Sr2NiGa3Ge4 (P-4m2) by r2SCAN → Im ε_inter at ħω = 0.5 eV 73, Im ε_inter at ħω = 0.75 eV 46, Im ε_inter at ħω = 1 eV 30, Im ε_inter at ħω = 1.25 eV 22, Im ε_inter at ħω = 1.5 eV 22, Im ε_inter at ħω = 2 eV 17
cubic LaPtAuIn (No. 216) by r2SCAN → Im ε_inter at ħω = 0.5 eV 65, Im ε_inter at ħω = 0.75 eV 43, Im ε_inter at ħω = 1 eV 35, Im ε_inter at ħω = 1.25 eV 22, Im ε_inter at ħω = 1.5 eV 11, Im ε_inter at ħω = 2 eV 6.0
monoclinic TaNbC (No. 12) by r2SCAN → Im ε_inter at ħω = 0.5 eV 52, Im ε_inter at ħω = 0.75 eV 46, Im ε_inter at ħω = 1 eV 36, Im ε_inter at ħω = 1.25 eV 28, Im ε_inter at ħω = 1.5 eV 24, Im ε_inter at ħω = 2 eV 21
cubic AuBi2 (No. 205) by r2SCAN+rVV10 → Im ε_inter at ħω = 0.5 eV 78, Im ε_inter at ħω = 0.75 eV 51, Im ε_inter at ħω = 1 eV 52, Im ε_inter at ħω = 1.25 eV 48, Im ε_inter at ħω = 1.5 eV 46, Im ε_inter at ħω = 2 eV 26
Hf3CuZn12 (P4/mmm) by r2SCAN → Im ε_inter at ħω = 0.5 eV 69, Im ε_inter at ħω = 0.75 eV 56, Im ε_inter at ħω = 1 eV 39, Im ε_inter at ħω = 1.25 eV 32, Im ε_inter at ħω = 1.5 eV 28, Im ε_inter at ħω = 2 eV 19
rhombohedral CaPd4In2Ga (No. 166) by r2SCAN → Im ε_inter at ħω = 0.5 eV 83, Im ε_inter at ħω = 0.75 eV 35, Im ε_inter at ħω = 1 eV 18, Im ε_inter at ħω = 1.25 eV 15, Im ε_inter at ħω = 1.5 eV 10, Im ε_inter at ħω = 2 eV 7.4
TaVGeC (P-6m2) by r2SCAN → Im ε_inter at ħω = 3 eV 14, Im ε_inter at ħω = 5 eV 13
orthorhombic Sc2Pd2Zn (No. 71) by r2SCAN → Im ε_inter at ħω = 0.5 eV 55, Im ε_inter at ħω = 0.75 eV 53, Im ε_inter at ħω = 1 eV 30, Im ε_inter at ħω = 1.25 eV 25, Im ε_inter at ħω = 1.5 eV 19, Im ε_inter at ħω = 2 eV 12
BaMg8Zn4 (I4/mmm) by r2SCAN → Im ε_inter at ħω = 3 eV 7.5, Im ε_inter at ħω = 5 eV 1.8
Y8As4PS3 (R-3m) by r2SCAN → Im ε_inter at ħω = 3 eV 7.2, Im ε_inter at ħω = 5 eV 8.0
tetragonal Zr2PdZn (No. 123) by r2SCAN → Im ε_inter at ħω = 0.5 eV 49, Im ε_inter at ħω = 0.75 eV 51, Im ε_inter at ħω = 1 eV 40, Im ε_inter at ħω = 1.25 eV 30, Im ε_inter at ħω = 1.5 eV 26, Im ε_inter at ħω = 2 eV 19
cubic La3Pd6Ag2 (No. 229) by r2SCAN → Im ε_inter at ħω = 0.5 eV 34, Im ε_inter at ħω = 0.75 eV 44, Im ε_inter at ħω = 1 eV 39, Im ε_inter at ħω = 1.25 eV 24, Im ε_inter at ħω = 1.5 eV 23, Im ε_inter at ħω = 2 eV 21
Ca2PdZn3Al4 (P-4m2) by r2SCAN → Im ε_inter at ħω = 3 eV 12, Im ε_inter at ħω = 5 eV 5.2
PtCuAgIn (F-43m) by r2SCAN → Im ε_inter at ħω = 3 eV 5.2, Im ε_inter at ħω = 5 eV 5.2
tetragonal Sc2Cu2Ag (No. 127) by r2SCAN → Im ε_inter at ħω = 0.5 eV 113, Im ε_inter at ħω = 0.75 eV 44, Im ε_inter at ħω = 1 eV 26, Im ε_inter at ħω = 1.25 eV 24, Im ε_inter at ħω = 1.5 eV 19, Im ε_inter at ħω = 2 eV 8.5
tetragonal LaCo2GeP (No. 107) by r2SCAN → Im ε_inter at ħω = 0.5 eV 39, Im ε_inter at ħω = 0.75 eV 29, Im ε_inter at ħω = 1 eV 16, Im ε_inter at ħω = 1.25 eV 15, Im ε_inter at ħω = 1.5 eV 16, Im ε_inter at ħω = 2 eV 13
orthorhombic Sr2AgGe2Si (No. 69) by r2SCAN → Im ε_inter at ħω = 3 eV 12, Im ε_inter at ħω = 5 eV 7.6
tetragonal Au2Bi (No. 139) by r2SCAN → Im ε_inter at ħω = 3 eV 11, Im ε_inter at ħω = 5 eV 6.3
Y2Au4InGa3 (P-4m2) by r2SCAN → Im ε_inter at ħω = 0.5 eV 57, Im ε_inter at ħω = 0.75 eV 37, Im ε_inter at ħω = 1 eV 20, Im ε_inter at ħω = 1.25 eV 15, Im ε_inter at ħω = 1.5 eV 18, Im ε_inter at ħω = 2 eV 13
Hf2Ru5GaB2 (P4/mbm) by r2SCAN → Im ε_inter at ħω = 3 eV 20, Im ε_inter at ħω = 5 eV 11
orthorhombic Y2SbSe (No. 59) by r2SCAN+rVV10 → Im ε_inter at ħω = 3 eV 8.6, Im ε_inter at ħω = 5 eV 8.0
cubic HfZrFeRh (No. 216) by r2SCAN → Im ε_inter at ħω = 3 eV 14, Im ε_inter at ħω = 5 eV 14
ScTaFe2 (P4/mmm) by r2SCAN → Im ε_inter at ħω = 0.5 eV 42, Im ε_inter at ħω = 0.75 eV 31, Im ε_inter at ħω = 1 eV 29, Im ε_inter at ħω = 1.25 eV 26, Im ε_inter at ħω = 1.5 eV 26, Im ε_inter at ħω = 2 eV 23
LaYAu (P4/nmm) by r2SCAN → Im ε_inter at ħω = 0.5 eV 29, Im ε_inter at ħω = 0.75 eV 14, Im ε_inter at ħω = 1 eV 19, Im ε_inter at ħω = 1.25 eV 21, Im ε_inter at ħω = 1.5 eV 24, Im ε_inter at ħω = 2 eV 20